Calculated properties

When NbBr5 [P-1] is calculated with LDA, the volume of the unit cell (12 atoms) is 334.8 Å³ and the volume per atom is 27.90 Å³.

We ran MACE-MPA-0 (machine-learned potential) on Ba2BiTaO6 [Pmm2] and found that its volume of the unit cell is 184.9 Å³ and its number of formula units Z is 1.

When ZnSnO$_{2}$ [P4/nmm, tetragonal] is calculated with SevenNet-l3i5+D3(BJ) (machine-learned potential), the unit-cell volume is 120.1 Å³ and the number of atoms in the cell is 8.

We ran r2SCAN on LiCu3TiTe4 [P-43m] and found that its unit-cell volume is 225.7 Å³ and its number of formula units Z is 1.

We ran r2SCAN on W$_{4}$Mo$_{5}$ [I4/mmm, tetragonal] and found that its cell volume is 283.5 Å³ and its number of formula units Z is 2.

We ran SevenNet-0 (machine-learned potential) on SrHf$_{7}$ [Pmm2, orthorhombic] (remark: doubtful: it relaxed to a cell whose proportions differ from the given one's by over 8%) and found that its cell volume V (Z = 1) is 197.7 Å³.

We ran r2SCAN+rVV10 on Na$_{3}$Pb$_{2}$PaSe$_{6}$ [C2/m, monoclinic] and found that its cell volume is 645.1 Å³ and its number of atoms in the cell is 24.

We ran rVV10 on HfCu$_{3}$ [Pm$\bar{3}$m, cubic] and found that its unit cell volume is 60.44 Å³ and its number of formula units Z is 1.